crystal & space group & system & method & remark & result \\
\hline
amorphous Si55Y40B5 oxide & - & - & r2SCAN+rVV10 & a learned potential made the glass & harmonic specific heat at 500 K 0.715 J/(g K); harmonic specific heat at 600 K 0.753 J/(g K) \\
GaSr₂SbSe₅ & Cmc2₁ & - & r2SCAN+rVV10 & - & hole eff. mass (a direction) 0.39 m_0; hole effective mass along c 0.58 m_0; b-axis hole effective mass 0.96 m_0 \\
CuAgSr₂S₂F₂ & P-4m2 & - & HSE06 & - & computed electronic band gap 2.48 eV \\
AgTi & Pm-3m & - & TPSS & - & net spin moment 0.51 μB per atom \\
sulvanite-type TaCu₃S₄ & P-43m & (110) slab, terminated by half a layer of Cu₂S₂, with CuTaS₂ beneath & r²SCAN & - & surface energy per unit area 0.65 J m⁻² \\
SnFeLaBaO₆ & Pc & FM state & AM05+U & - & largest local magnetic moment (spin contribution) 4.348 Bohr magnetons \\
Au5Sn on c-BN(001) & - & - & r2SCAN with HSE06 band edges & this method failed its lab check & electron injection barrier 3.97 eV; hole injection barrier 1.81 eV \\
LaCuGa3 & I4mm & - & r²SCAN & - & La RMS displacement per axis at 298 K 0.080 Å; Cu RMS displacement per axis at 298 K 0.093 Å; Ga RMS displacement per axis at 298 K 0.092 Å \\